DFT results

Crystal	Symmetry	Theory	Conventional cell volume [Å³]	Number of atoms in the cell	Volume per atom [Å³]
BBr3K	P21/c	r2SCAN	576.8	20	28.84